Compound, Symmetry, Theory, Result
magnesium indium aluminum oxide Mg₂InAlO₅, No. 194, MACE-MPA-0 (machine-learned potential), volume of the unit cell 210.9 Å³; number of formula units Z 2; volume per atom 11.72 Å³
scandium tantalum carbide Sc₃Ta₂C₄, No. 12, r2SCAN, unit cell volume 242.3 Å³; number of atoms in the cell 18
cadmium oxide, No. 225, PBE, unit cell volume (Z = 4) 109.4 Å³; volume per atom 13.68 Å³
CdH₂F₄, No. 70, PBEsol, cell volume 578.7 Å³; number of formula units Z 8